First-principles data

Calculations on NaPd3O4 (space group Pm-3n) with DFT-r2SCAN yield a cell volume of 181.9 Å³ and a number of formula units Z of 2.
With PET-OMat-S (machine-learned potential), we obtain for La₆AlPb (space group P4/mmm) a cell volume of 255.4 Å³, a number of atoms in the cell of 8 and a volume per atom of 31.93 Å³.